Calculated properties

NbNiZn2 intermetallic (P4/mmm) by r²SCAN → M_tot 0.13 μB per formula unit
strontium tin sulfide (Sr3Sn2S7) (Pbam) by r²SCAN+rVV10 → M_tot 0.00 μB per formula unit
Sc2Zr2NS3 (R3m) by r²SCAN → M_tot 0.00 μB per formula unit
cadmium iron fluoride (CdFeF6) (P-1) by r²SCAN+U → M_tot 4.0 μB per formula unit
Pt5NiCu4 intermetallic (P4/mmm) by r²SCAN → M_tot 1.97 μB per formula unit
iron sulfide (FeS) (P4_2/mnm) by r²SCAN+rVV10 → M_tot 0.00 μB per formula unit
barium cobalt nickel antimonide (Ba2CoNiSb2) (P-6m2) by rev-vdW-DF2 (remark: another spin order may be lower) → M_tot 1.38 μB per formula unit
IrRhCo2 intermetallic (P2/m) by GGA-PBEsol (remark: another spin order may be lower) → M_tot 4.61 μB per formula unit
CuMgO2 (Pmma) by r²SCAN → M_tot 0.00 μB per formula unit
Ag2MgGeO4 (Pc) by r²SCAN → M_tot 0.00 μB per formula unit
Li2BiCuCl6 (R3) by r²SCAN+rVV10 → M_tot 0.00 μB per formula unit
LuSc3Mo4C8 (P3m1) by r²SCAN → M_tot 0.00 μB per formula unit